Computed values

BaAl2Ge2O8 feldspar, Ga dopant on a Ge site (GaGe), on the 8f position with (x, y, z) = (0.14, 0.07, 0.89) | r2SCAN with HSE06 band edges | unpaired-electron count n_unp at a net charge of +1 0.00 | unpaired-electron count n_unp at a net charge of 0 1 | unpaired-electron count n_unp at a net charge of -1 0.00
ZrRh6Si4 (P-6m2) | r2SCAN | reflectivity (450 nm) 50 % | reflectivity (550 nm) 50 % | reflectivity (633 nm) 51 % | reflectivity (650 nm) 52 %
AgScZrS4 (Imma), evaluated at temperature T = 600 K | r2SCAN | 50% quantile of the κL-weighted phonon frequency distribution 39 cm⁻¹ | 90% quantile of the κL-weighted phonon frequency distribution 146 cm⁻¹
Ba2MgTe3 (Pnma) | r2SCAN+rVV10 | E above hull 0.0 meV atom⁻¹ | E_coh 4.06 eV/atom | density ρ 5.08 g/cm³ | SOC-corrected formation energy -1.751 eV/atom
Ag4Zn (I4/m) | r2SCAN | minimum Ag–Ag interatomic distance 2.84 Å | closest Ag–Zn contact distance 2.84 Å
Ga4GeS4 (Pa-3) | a photovoltaic cell's simulation (drift-diffusion, with HSE06's gap and AMSET on r2SCAN's bands) | power conversion efficiency under 405 nm laser illumination 66.9 % | FF under 405 nm laser irradiation 88 % | short-circuit responsivity under a 405 nm laser 324 mA/W | open-circuit photovoltage under laser excitation at 405 nm 2.34 V
Ti5Pt (Cmmm) | r2SCAN | volume 16.6 Å³ per atom
LiTlPbF6 (P312) | r2SCAN | principal EFG component Vzz at the Li site -0.057 ×10²¹ V/m² | asymmetry parameter of the electric field gradient at Li 0.00 | unsigned quadrupole coupling constant (QCC) of Li 0.055 MHz | frequency of the uppermost Li NQR line 0.028 MHz | principal EFG component Vzz at the Tl site 7.67 ×10²¹ V/m² | asymmetry parameter of the electric field gradient at Tl 0.00
InSnMoO6 (P4_2nm), evaluated at temperature T = 600 K | r2SCAN+U | lattice contribution to the thermal conductivity along a within one grain of size 100 nm 5.4 W m⁻¹ K⁻¹ | intragranular κ_lat along the b axis (grain size 100 nm) 5.4 W m⁻¹ K⁻¹ | κL along c in a single 100 nm grain 5.7 W m⁻¹ K⁻¹
TaCuRhZn (I-4m2) | r2SCAN | volume 14.2 Å³ per atom
Gd(OH)2Cl (Pnma) | r2SCAN+rVV10 | Weiss temperature -3.5 K
film of Rh (111) on MgO (001) | r2SCAN+rVV10 with HSE06 band edges | φBn 3.85 eV